First-principles data

At the HSE06 + SOC level, CuInTeS (I2_12_12_1, no. 24) shows an undoped electrical conductivity over relaxation time along the a axis at 600 K of 0.0026 ×10¹⁸ per Ω m s, an undoped electrical conductivity over relaxation time along the a axis at 900 K of 0.050 ×10¹⁸ per Ω m s, an undoped conductivity σ along lattice vector b divided by scattering time τ at 600 K of 0.0024 ×10¹⁸ per Ω m s, an undoped conductivity σ along lattice vector b divided by scattering time τ at 900 K of 0.049 ×10¹⁸ per Ω m s, a σ_c/τ (undoped, 600 K) of 0.0021 ×10¹⁸ per Ω m s and a σ_c/τ (undoped, 900 K) of 0.044 ×10¹⁸ per Ω m s.

At the r2SCAN + SOC level, stannite Cu2BeSnS4 (remark: The undoped crystal's own electrons and holes change the coefficient by 10 μV/K or more up to 10¹⁹ per cm³ at 600 K and up to 10²⁰ at 900 K, and the second set's often at heavier doping and lower temperature too. Those values, of which some even have their sign reversed, hang on the gap, and on giving electrons and holes the same relaxation time. r2SCAN usually makes a gap too narrow. HSE06 gives these bands a gap of 1.16 eV) shows a σ/τ (undoped, 300 K) of 0.0024 ×10¹⁸ per Ω m s, a σ/τ (undoped, 600 K) of 0.18 ×10¹⁸ per Ω m s and a σ/τ (undoped, 900 K) of 1.1 ×10¹⁸ per Ω m s.

At the r2SCAN + SOC level, Cu2HgSnTe2Se2 (C2) (remark: The undoped crystal's own electrons and holes change the coefficient by 10 μV/K or more up to 10¹⁹ per cm³ at 300 K, up to 10²⁰ at 600 K and up to 10²⁰ at 900 K, and the second set's often at heavier doping and lower temperature too. Those values, of which some even have their sign reversed, hang on the overlap, and on giving electrons and holes the same relaxation time. r2SCAN can close a real gap. HSE06 gives these bands a gap of 0.27 eV) shows a σ/τ (no doping, third principal direction, T = 300 K) of 1.7 ×10¹⁸ per Ω m s, a σ/τ (no doping, third principal direction, T = 600 K) of 4.1 ×10¹⁸ per Ω m s and a σ/τ (no doping, third principal direction, T = 900 K) of 7.2 ×10¹⁸ per Ω m s.

According to r2SCAN + SOC, Bi2Sb2S3 (R-3m, no. 166) (remark: The undoped crystal's own electrons and holes change the coefficient by 10 μV/K or more up to 10¹⁸ per cm³ at 300 K, up to 10²⁰ at 600 K and up to 10²⁰ at 900 K, and the second set's often at heavier doping and lower temperature too. Those values, of which some even have their sign reversed, hang on the gap, and on giving electrons and holes the same relaxation time. r2SCAN usually makes a gap too narrow. HSE06 gives these bands a gap of 0.20 eV) has a σ/τ (undoped, 300 K) of 0.18 ×10¹⁸ per Ω m s, a σ/τ (undoped, 600 K) of 2.2 ×10¹⁸ per Ω m s and a σ/τ (undoped, 900 K) of 6.4 ×10¹⁸ per Ω m s.

According to HSE06 + SOC, Ba2PdO3 (Immm, no. 71) has an undoped electrical conductivity over relaxation time along the a axis at 900 K of 0.00012 ×10¹⁸ per Ω m s, an undoped conductivity σ along lattice vector b divided by scattering time τ at 900 K of 0.0012 ×10¹⁸ per Ω m s and a σ_c/τ (undoped, 900 K) of 4.6e-05 ×10¹⁸ per Ω m s.

At the r2SCAN + SOC level, Bi2TeS5 (Cmcm) (remark: The undoped crystal's own electrons and holes change the coefficient by 10 μV/K or more up to 10¹⁹ per cm³ at 600 K and up to 10²⁰ at 900 K, and the second set's often at heavier doping and lower temperature too. Those values, of which some even have their sign reversed, hang on the gap, and on giving electrons and holes the same relaxation time. r2SCAN usually makes a gap too narrow. HSE06 gives these bands a gap of 0.59 eV) shows a σ_c/τ (undoped, 300 K) of 0.00092 ×10¹⁸ per Ω m s, a σ_c/τ (undoped, 600 K) of 0.094 ×10¹⁸ per Ω m s and a σ_c/τ (undoped, 900 K) of 0.48 ×10¹⁸ per Ω m s.

At the r2SCAN + SOC level, cubic K2Sn2O3 shows a σ/τ (undoped, 900 K) of 0.00087 ×10¹⁸ per Ω m s.

At the r2SCAN + SOC level, CaMg2Sb2 (P-3m1, no. 164) (remark: The undoped crystal's own electrons and holes change the coefficient by 10 μV/K or more up to 10¹⁸ per cm³ at 900 K, and the second set's often at heavier doping and lower temperature too. Those values hang on the gap, and on giving electrons and holes the same relaxation time. r2SCAN usually makes a gap too narrow. HSE06 gives these bands a gap of 1.14 eV) shows an undoped electrical conductivity over relaxation time along the a axis at 600 K of 0.00040 ×10¹⁸ per Ω m s, an undoped electrical conductivity over relaxation time along the a axis at 900 K of 0.021 ×10¹⁸ per Ω m s, a σ_c/τ (undoped, 600 K) of 0.00033 ×10¹⁸ per Ω m s and a σ_c/τ (undoped, 900 K) of 0.014 ×10¹⁸ per Ω m s.

According to HSE06 + SOC, TaO2 (I41/a) has an undoped electrical conductivity over relaxation time along the a axis at 600 K of 0.00048 ×10¹⁸ per Ω m s, an undoped electrical conductivity over relaxation time along the a axis at 900 K of 0.027 ×10¹⁸ per Ω m s, a σ_c/τ (undoped, 600 K) of 0.00038 ×10¹⁸ per Ω m s and a σ_c/τ (undoped, 900 K) of 0.020 ×10¹⁸ per Ω m s.

At the r2SCAN + SOC level, Ta3AlC2 (P63/mmc) (remark: The undoped crystal's own electrons and holes change the coefficient by 10 μV/K or more up to 10²⁰ per cm³ at 300 K, up to 10²¹ at 600 K and up to 10²¹ at 900 K, and the second set's often at heavier doping and lower temperature too. Those values, of which some even have their sign reversed, hang on the overlap, and on giving electrons and holes the same relaxation time. r2SCAN can close a real gap. HSE06 gives these bands no gap) shows a σ/τ (undoped, 300 K) of 33 ×10¹⁸ per Ω m s, a σ/τ (undoped, 600 K) of 42 ×10¹⁸ per Ω m s and a σ/τ (undoped, 900 K) of 54 ×10¹⁸ per Ω m s.

According to r2SCAN + SOC, BaIn (Cmcm) (remark: The undoped crystal's own electrons and holes change the coefficient by 10 μV/K or more up to 10²¹ per cm³ at 300 K, up to 10²¹ at 600 K and up to 10²¹ at 900 K, and the second set's often at heavier doping and lower temperature too. Those values, of which some even have their sign reversed, hang on the overlap, and on giving electrons and holes the same relaxation time. r2SCAN can close a real gap. HSE06 gives these bands no gap) has a σ/τ (undoped, 300 K) of 79 ×10¹⁸ per Ω m s, a σ/τ (undoped, 600 K) of 81 ×10¹⁸ per Ω m s and a σ/τ (undoped, 900 K) of 84 ×10¹⁸ per Ω m s.

At the r2SCAN + SOC level, Ag2GeSiTe4 (Fmm2, no. 42) (remark: The undoped crystal's own electrons and holes change the coefficient by 10 μV/K or more up to 10¹⁸ per cm³ at 300 K, up to 10¹⁹ at 600 K and up to 10²⁰ at 900 K, and the second set's often at heavier doping and lower temperature too. Those values, of which some even have their sign reversed, hang on the gap, and on giving electrons and holes the same relaxation time. r2SCAN usually makes a gap too narrow. HSE06 gives these bands a gap of 0.41 eV) shows an undoped electrical conductivity over relaxation time along the a axis at room temperature of 0.25 ×10¹⁸ per Ω m s, an undoped electrical conductivity over relaxation time along the a axis at 600 K of 1.8 ×10¹⁸ per Ω m s, an undoped electrical conductivity over relaxation time along the a axis at 900 K of 4.9 ×10¹⁸ per Ω m s, an undoped conductivity σ along lattice vector b divided by scattering time τ at room temperature of 0.078 ×10¹⁸ per Ω m s, an undoped conductivity σ along lattice vector b divided by scattering time τ at 600 K of 0.56 ×10¹⁸ per Ω m s and an undoped conductivity σ along lattice vector b divided by scattering time τ at 900 K of 1.7 ×10¹⁸ per Ω m s.